DFT results

ScAg₂Ga₂ in R3̄m, No. 166 by r2SCAN -> calculated E_gap 0.00 eV
rhombohedral Al₂O₃(0001) contacted by Cu₂GeTe₃(010) by r²SCAN+rVV10 with HSE06 band edges (remark: this method failed a lab check: a barrier's change between two metals on one substrate) -> Schottky barrier height for electrons 4.90 eV, Schottky barrier height for holes 3.30 eV [experiment: Cu2Te3Ge on Al2O3 (amorphous): Schottky barrier for electrons = 3.6 eV (film, internal photoemission)]